Computed values

* HgAg2CsF8 (No. 2): r²SCAN unsigned on-site spin magnetic moment (Ag, w/ SOC) 0.27 μ_B, net spin magnetic moment including spin–orbit interaction 1.00 μB per formula unit
* Np2CaRb3O9 (No. 156): r2SCAN+U electric field gradient Vzz at Ca -0.35 ×10²¹ V/m², EFG asymmetry (Ca) 0.00, magnitude of CQ(Ca) 0.341 MHz, Ca NQR frequency ν_NQR (highest line) 0.073 MHz
* β-silver bismuth selenide, (10-14) slab: r2SCAN+rVV10 surface ionisation energy 4.57 eV
* V2CdCs2O6Cl2 (No. 8): HSE06 theoretical direct band gap 4.32 eV, theoretical Eg (with SOC) 4.17 eV
* SnCdAg2Se2S2 (No. 5): r²SCAN phonon-induced slope of Eg(T) at 300 K without thermal expansion 0.18 meV/K, zero-point vibrational correction to the bandgap without lattice expansion -39 meV, phonon-induced band gap shift at 300 K (fixed lattice, including zero-point motion) 30 meV
* P2_1/c Sr2B2O5(001)/Pnma BaCu2S2(100) junction: r2SCAN+rVV10 W_sep 1.14 J/m², smallest cross-interface atomic separation 1.93 Å, dipole potential step across the interface -1.58 eV
* largely disordered Cd3Ru on an a-ZrO2 substrate, with 7 O/nm² at the interface: r2SCAN with HSE06 band edges (remark: a learned potential made the glass; doubtful) hole injection barrier 3.09 eV
* ScSiSe3 (No. 148): r2SCAN+rVV10 average volume per atom 24.3 Å³/atom
* Mg6GeO8 (No. 225), H at an interstitial site: r2SCAN with HSE06 band edges (remark: further charges may be stable) zero-phonon line (ZPL) for hole capture at q = -1 5.13 eV, reorganisation energy λ for hole capture by a centre of charge -1 1.54 eV, average phonon energy for hole capture in charge state -1 66 meV, lower bound to the Huang-Rhys S factor for hole capture at a centre in charge state -1 23.5, classical energy barrier for hole capture by multiphonon emission at charge -1 2.09 eV, emission peak energy for radiative hole capture in charge state -1 3.59 eV
* Ni2La3As2N3 (No. 139): r²SCAN shear modulus of elasticity 69.7 GPa, tensile modulus 179 GPa, Poisson coefficient 0.28, ρ_calc 7.30 g cm⁻³, bulk modulus 134 GPa, universal elastic anisotropy (AU) 0.15
* barium tetragermanate (No. 29): r²SCAN net magnetic moment μ 0.00 μB/atom
* MnHfSi (No. 189): r²SCAN bare Drude plasma energy 2.18 eV, lowest unscreened intraband plasma energy over electric-field directions 1.56 eV, lowest volume plasmon energy Ep 18.65 eV, percentage of solar radiation absorbed by an opaque slab 47 %, light transmittance τv of a 10 nm layer 24 %, width of the hyperbolic region 0.00 eV
* Rh2NiMg (No. 123): r²SCAN formation enthalpy -0.18 eV/atom
* MoRhO4 (No. 109): r2SCAN+U convex hull distance ΔE_hull 0.0 meV atom⁻¹, ρ_calc 6.68 g cm⁻³
* HgB2C8N8 (No. 164), -3% biaxial strain in the (0001) plane: HSE06+BSE lowest direct exciton binding energy 1.939 eV, n at 589 nm including e–h interaction 1.652
* Pm-3m MgAg(110)/Amm2 BaTiO3(010) junction: r2SCAN+rVV10 (remark: this method failed a lab check: work of separation) W_sep 1.46 J/m²
* PrMgNi4H4 (Pmn21): r²SCAN average atomic basin volume of praseodymium from Bader analysis 18.3 Å3, average atomic basin volume of magnesium from Bader analysis 6.1 Å3, average atomic basin volume of nickel from Bader analysis 14.2 Å3, average atomic basin volume of hydrogen from Bader analysis 5.1 Å3
* CuV(PO4)2 (P21/m), at 600 K: r²SCAN phonon thermal conductivity in the a direction inside one 100 nm grain 2.1 W m⁻¹ K⁻¹, κL along b in a single 100 nm grain 3.2 W m⁻¹ K⁻¹, lattice thermal conductivity along the c axis within a single 100 nm grain 2.7 W m⁻¹ K⁻¹
* Ir3PdSe8 (No. 12): r2SCAN+rVV10 N(EF) 0.44 per eV per atom
* Rb2KInH6 (Fm-3m): r²SCAN 5p-projected electron count per In site in the occupied bands 2.1, In 5p-band center vs. VBM (occupied states) -2.45 eV, 1s-projected electron count per H site in the occupied bands 1.4, H 1s-band center vs. VBM (occupied states) -1.63 eV
* Zr8Ta3SbO26 (Pnc2), (001) surface: PBEsol surface energy σ 1.60 J/m²
* InAuZr6 (No. 200): r²SCAN 5p-projected electron count per In site in the occupied bands 2.5, EF-referenced center of mass of the occupied In 5p partial DOS -2.22 eV
* Mg3ZnSe4 (Cm): HSE06 ρ_calc 3.686 g cm⁻³, mean nearest-neighbour distance 2.523 Å, cell length a 15.36 Å, lattice parameter b 4.172 Å, c 7.237 Å, angle β between the conventional lattice vectors a and c 118.1 degrees
* Cs12SrHg11Sb12Se36 (Cm), (111) surface: r²SCAN (remark: perhaps lowered by a distortion) surface energy σ 0.20 J/m²
* amorphous InSiSe (atomic ratio In:Si:Se = 19:17:64): r2SCAN+rVV10 (remark: a learned potential made the glass; this method failed its lab check; its conductivities tend to be low) Allen–Feldman thermal conductivity κAF at 300 K 0.161 W m⁻¹ K⁻¹, α(300 K) 0.126 mm²/s
* NaO3At (No. 161): HSE06 ρ_calc 6.119 g cm⁻³, mean nearest-neighbour distance 2.037 Å, cell length a 5.779 Å, c 15.81 Å, mean Na–neighbor distance (12 nearest neighbors) 3.012 Å
* Al2CuZr (No. 166): r²SCAN reflectivity (450 nm) 54 %, reflectivity (550 nm) 54 %, reflectivity (633 nm) 55 %, reflectivity (650 nm) 56 %
* tetragonal β-bismuth(III) oxide, O-site F, site 8e at 0.18 0.21 0.55, in the growth that favours it most: r2SCAN with HSE06 band edges energy of defect formation with the Fermi level at the gap centre -0.87 eV
* Ru2As3N (No. 6): PBEsol+DMFT largest screened d-shell local moment in the paramagnetic phase 0.084 μ_B, largest instantaneous d-shell moment m_inst 1.471 μ_B, quasiparticle mass enhancement factor m*/mb 1.093
* palladium pyrophosphate (No. 15), electron carriers: r2SCAN + SOC (remark: The undoped crystal's own electrons and holes change the coefficient by 10 μV/K or more up to 10¹⁸ per cm³ at 900 K, and the second set's often at heavier doping and lower temperature too. Those values hang on the gap, and on giving electrons and holes the same relaxation time. r2SCAN usually makes a gap too narrow. HSE06 gives these bands a gap of 2.85 eV) thermoelectric power (TEP) at 300 K with doping of 1e+18 per cubic centimetre -605 μV/K, thermoelectric power (TEP) at 300 K with doping of 1e+19 per cubic centimetre -408 μV/K, thermoelectric power (TEP) at 300 K with doping of 1e+20 per cubic centimetre -222 μV/K, thermoelectric power (TEP) at 300 K with doping of 1e+21 per cubic centimetre -96 μV/K
* Rh2CoW (No. 38): r²SCAN average volume per atom 13.4 Å³/atom
* P-4m2 InGaP2(100) [zincblende (110)] on P-4m2 InGaAs2(112) [zincblende (110)], fit 3: r2SCAN+rVV10 (remark: not checked against measurements) VBO (InGaP2 relative to InGaAs2) -0.44 eV, CBO (InGaP2 relative to InGaAs2) 0.71 eV